Computed values

Al4SbAs3 (P-43m, #215) / DFT (LDA) / Vickers hardness (empirical estimate) 5.716 GPa / longitudinal speed of sound in a polycrystal 5.509 km/s / transverse speed of sound in a polycrystal 3.092 km/s / elastic Debye temperature 356.0 K
Ga4PAs3 (P-43m, #215) / PET-OMAD-S (machine-learned potential) / Vickers hardness (empirical estimate) 5.864 GPa / longitudinal speed of sound in a polycrystal 4.855 km/s / transverse speed of sound in a polycrystal 2.776 km/s / elastic Debye temperature 327.6 K
ZB indium monoarsenide / DFT-PBEsol / Vickers hardness (empirical estimate) 4.004 GPa / longitudinal speed of sound in a polycrystal 4.046 km/s / transverse speed of sound in a polycrystal 2.179 km/s / elastic Debye temperature 237.9 K [measured: Knoop hardness = 381 kgf/mm² (300 K), longitudinal speed of sound = 4.2 km/s, transverse speed of sound = 2.35 km/s, Debye temperature = 249 K (sphalerite, 0 K)]